Computed values

NbV3Ge8 (Immm) / DFT-PBEsol / cell volume 354.7 Å³ / number of formula units Z 2 / volume per atom 14.78 Å³
In2Al2As2PSb (Cm) / r²SCAN+SOC / cell volume 420.1 Å³ / number of formula units Z 2
gold (Au) (R-3m) / DFT-PBEsol / cell volume (hexagonal axes, 9 atoms) 153.2 Å³ / volume per atom 17.03 Å³
ordered Hf0.75Ti0.25O2 (Amm2) / BLYP / cell volume (24 atoms) 276.1 Å³
In2GeTe4 (I-4) / r²SCAN+rVV10 / cell volume (14 atoms) 506.0 Å³
C49-titanium disilicide / DFT-PBEsol / cell volume (Z = 4) 167.0 Å³
Co2(SeO3)F2 (Pnma) / r²SCAN+U / cell volume 389.4 Å³ / number of atoms in the cell 32
CaPd5 (P6/mmm) / DFT-PBE / cell volume 110.4 Å³ / number of formula units Z 1
α-cristobalite SiO2 (P41212) / DFT (LDA) / cell volume 164.9 Å³ / number of atoms in the cell 12 / volume per atom 13.74 Å³
W (Im-3m) / DFT-PBE / cell volume 32.26 Å³ / number of atoms in the cell 2
epsilon-tantalum mononitride (P-62m) / DFT-PBE / cell volume 69.12 Å³ / number of formula units Z 3 / volume per atom 11.52 Å³
ZrPd4Au4 (I4/mmm) / EAM (force field) / cell volume 303.7 Å³ / number of formula units Z 2 / volume per atom 16.87 Å³